compound & space group & case & method & remark & result \\
\hline
rhombohedral Bi$_{2}$Te$_{3}$ & R-3m, rhombohedral & +3% [11-20] uniaxial strain, lateral dimensions fixed & GFN1-xTB (tight binding) & - & energy relative to the unstrained cell 6.720 meV/atom; uniaxial stress, positive in tension 2.166 GPa \\
Be3HgTe4 & P-43m & +3% biaxial strain in the (110) plane & PET-OMAD-S (machine-learned potential) & - & energy relative to the unstrained cell 14.20 meV/atom; mean in-plane stress, positive in tension 2.958 GPa \\
Cd$_{2}$MgHg$_{2}$ZnS$_{6}$ & Cm, monoclinic & biaxially strained by -3% in the (001) plane & PET-OMAD-S (machine-learned potential) & - & energy relative to the unstrained cell 10.11 meV/atom; mean in-plane stress, positive in tension -2.318 GPa \\
AgSn$_{2}$ & Fm-3m, cubic & biaxially strained by +0.8% in the (111) plane & HSEsol & - & energy relative to the unstrained cell 0.010 meV/atom; mean in-plane stress, positive in tension 0.110 GPa \\
SrPdH$_{6}$ & R-3m, rhombohedral & -1.5% axial strain in the [0001] direction & OFR2 & - & energy relative to the unstrained cell 0.466 meV/atom; uniaxial stress, positive in tension -0.831 GPa \\
YTlSSe & P-6m2, hexagonal & -2.4% axial strain in the [0001] direction & WC & - & energy relative to the unstrained cell 3.295 meV/atom; uniaxial stress, positive in tension -1.621 GPa \\
GaBP$_{2}$ & R3m, rhombohedral & +1.5% biaxial strain in (10-10), no Poisson relaxation & MACE-MPA-0 (machine-learned potential) & - & energy relative to the unstrained cell 5.277 meV/atom; mean in-plane stress, positive in tension 3.418 GPa \\
L10 CoPt & P4/mmm, tetragonal & biaxially strained by -1.5% in the (001) plane & MEAM (force field) & - & energy relative to the unstrained cell 6.202 meV/atom; mean in-plane stress, positive in tension -5.020 GPa \\
sphalerite ZnSe & - & shear strain of +3.38% between the [110] and [001] directions & PBEsol & - & energy relative to the unstrained cell 3.221 meV/atom; shear stress 1.331 GPa \\
chalcopyrite MgSiN$_{2}$ & - & biaxially strained by +3% in the (001) plane & LDA & - & energy relative to the unstrained cell 8.705 meV/atom; mean in-plane stress, positive in tension 4.485 GPa \\
Sr$_{2}$MnO$_{2}$Cl$_{2}$ & I4/mmm, tetragonal & +1.6% [001] uniaxial strain, lateral dimensions fixed & PET-OMat-S (machine-learned potential) & - & energy relative to the unstrained cell 0.924 meV/atom; uniaxial stress, positive in tension 0.900 GPa \\
TaW$_{3}$Mo$_{4}$ & Pmmm, orthorhombic & biaxially strained by +1.5% in the (100) plane & PBEsol & doubtful & energy relative to the unstrained cell 12.57 meV/atom \\
SrCuO2 & Cmcm & +1% uniaxial strain along [010] & PBEsol & doubtful & energy relative to the unstrained cell 0.568 meV/atom; uniaxial stress, positive in tension 1.423 GPa \\
PbZrO$_{3}$ & Pbam, orthorhombic & biaxially strained by +1% in the (001) plane & PBEsol & - & energy relative to the unstrained cell 2.059 meV/atom; mean in-plane stress, positive in tension 2.330 GPa \\
Ta$_{2}$O$_{5}$ & C2/m, monoclinic & biaxially strained by -2% in the (100) plane & AM05 & - & energy relative to the unstrained cell 6.274 meV/atom; mean in-plane stress, positive in tension -2.810 GPa \\
orthorhombic Sb$_{2}$Se$_{3}$ & Pnma, orthorhombic & -3% biaxial strain in (100), no Poisson relaxation & rVV10 & - & energy relative to the unstrained cell 15.18 meV/atom; mean in-plane stress, positive in tension -3.050 GPa \\
B1 InN & - & biaxially strained by -1.6% in the (110) plane & rSCAN & - & energy relative to the unstrained cell 8.175 meV/atom; mean in-plane stress, positive in tension -6.425 GPa \\
Rb2TeSeS4 & P1 & -1.2% uniaxial strain along [001] & r²SCAN+D3(BJ)-ATM & - & energy relative to the unstrained cell 0.235 meV/atom; uniaxial stress, positive in tension -0.203 GPa \\
ZnSnP$_{2}$ & P-4m2, tetragonal & +2% biaxial strain in (001), no Poisson relaxation & r2SCAN & - & energy relative to the unstrained cell 9.074 meV/atom; mean in-plane stress, positive in tension 3.174 GPa \\
RuAg$_{2}$Cu$_{3}$ & P3m1, trigonal & +2.4% biaxial strain in (0001), no Poisson relaxation & MACE-MPA-0 (machine-learned potential) & - & energy relative to the unstrained cell 15.09 meV/atom; mean in-plane stress, positive in tension 6.439 GPa \\
CaK$_{2}$Se$_{2}$ & P-3m1, trigonal & +1.6% biaxial strain in (10-10), no Poisson relaxation & LDA & - & energy relative to the unstrained cell 2.850 meV/atom; mean in-plane stress, positive in tension 0.936 GPa \\
c-In$_{2}$O$_{3}$ & - & biaxially strained by +0.75% in the (111) plane & SevenNet-l3i5 (machine-learned potential) & - & energy relative to the unstrained cell 1.033 meV/atom; mean in-plane stress, positive in tension 1.601 GPa \\
WMo2Se2Te4 & P-6m2 & -3% biaxial strain in the (0001) plane & r²SCAN+rVV10 & - & energy relative to the unstrained cell 26.02 meV/atom; mean in-plane stress, positive in tension -5.924 GPa \\
hexagonal Y$_{2}$O$_{3}$ & P-3m1, trigonal & +2.25% [1-100] uniaxial strain, lateral dimensions fixed & BEEF-vdW & - & energy relative to the unstrained cell 4.705 meV/atom; uniaxial stress, positive in tension 5.010 GPa \\
antiperovskite Sr$_{3}$PbO & - & biaxially strained by +2% in the (110) plane & vdW-DF2 & - & energy relative to the unstrained cell 6.220 meV/atom; mean in-plane stress, positive in tension 1.705 GPa \\
Sn$_{2}$As$_{2}$Te$_{5}$ & P-3m1, trigonal & biaxially strained by +2% in the (0001) plane & LDA & - & energy relative to the unstrained cell 5.822 meV/atom; mean in-plane stress, positive in tension 1.608 GPa \\
Cr$_{2}$Co & Fd-3m, cubic & biaxially strained by -1% in the (111) plane & PBEsol & - & energy relative to the unstrained cell 2.919 meV/atom; mean in-plane stress, positive in tension -4.178 GPa \\
TaNbGe & Fmmm, orthorhombic & -2% axial strain in the [001] direction & SevenNet-0 (machine-learned potential) & - & energy relative to the unstrained cell 2.231 meV/atom; uniaxial stress, positive in tension -2.147 GPa \\
ordered Sn$_{0.1}$Ge$_{0.1}$Si$_{0.8}$ & Imm2, orthorhombic & +2% [001] uniaxial strain, lateral dimensions fixed & SCAN+rVV10 & - & energy relative to the unstrained cell 4.013 meV/atom; uniaxial stress, positive in tension 3.010 GPa \\
Be4Te3Se & Amm2 & +1% biaxial strain in the (010) plane & PET-MAD-S 1.6+D3(BJ) (machine-learned potential) & - & energy relative to the unstrained cell 1.363 meV/atom; mean in-plane stress, positive in tension 0.980 GPa \\
LiSrP & P-6m2 & -1.2% biaxial strain in the (11-20) plane & r2SCAN & - & energy relative to the unstrained cell 2.259 meV/atom; mean in-plane stress, positive in tension -1.378 GPa \\
MnAl & Pm-3m, cubic & biaxially strained by +1.6% in the (001) plane & SevenNet-l3i5 (machine-learned potential) & - & energy relative to the unstrained cell 1.144 meV/atom; mean in-plane stress, positive in tension 0.930 GPa \\